HfZrTi2Si8 (Cm) / SevenNet-l3i5 (machine-learned potential) / cell volume V (24 atoms): 370.1 Å³ / volume per atom: 15.42 Å³
Rb4NaH5 (R-3m) / r2SCAN / cell volume V (hexagonal axes): 724.9 Å³ / number of formula units Z: 3
Ag3SnTe3 (R-3) / r2SCAN / cell volume V (hexagonal axes): 1164 Å³ / number of atoms in the cell: 42 / volume per atom: 27.72 Å³
La4AuAg2Ga (R-3m) / PET-OMat-S (machine-learned potential) / cell volume V (hexagonal axes, Z = 3): 660.9 Å³ / volume per atom: 27.54 Å³
RbAu(IO3)4 (C2) / r2SCAN+rVV10 / cell volume V: 569.9 Å³ / number of formula units Z: 2
HfSnGe$_{2}$O$_{8}$ (Cmm2, #35) / PBEsol / cell volume V: 260.8 Å³ / number of formula units Z: 2 / volume per atom: 10.87 Å³
LaRu$_{2}$B$_{2}$ (Fddd, #70) / HSE06 / cell volume V: 595.7 Å³ / number of atoms in the cell: 40 / volume per atom: 14.89 Å³
ZnMn3O4 (I-42m) / r2SCAN+U / cell volume V: 206.2 Å³ / number of atoms in the cell: 16
RbCuHf$_{2}$Te$_{5}$ (Cmcm, #63) / r2SCAN / cell volume V (36 atoms): 1195 Å³ / volume per atom: 33.20 Å³
Hg$_{5}$SeTe$_{4}$ (R3m, #160) / PET-OMAD-S (machine-learned potential) / cell volume V (hexagonal axes): 1004 Å³ / number of formula units Z: 3
SrAg$_{2}$Te$_{2}$ (C2/c, #15) / PBEsol / cell volume V (20 atoms): 599.4 Å³
MgIr$_{2}$S$_{4}$ (Fd-3m, #227) / r2SCAN / cell volume V (Z = 8): 1046 Å³